At the r²SCAN level, ZrNb2Sb in Cmcm, #63 shows a C_abs/V of a small sphere in water (400–700 nm) of 13 μm²/μm³ and a C_abs/V of a small sphere in water (700–1350 nm) of 4.6 μm²/μm³. According to r2SCAN+rVV10 with HSE06 band edges, rhombohedral ZnGeO3(0001) on a tetragonal ZrO2(001) substrate has a valence-band edge of the film above that of the substrate of 1.13 eV and a conduction-band edge of the film above that of the substrate of -0.100 eV.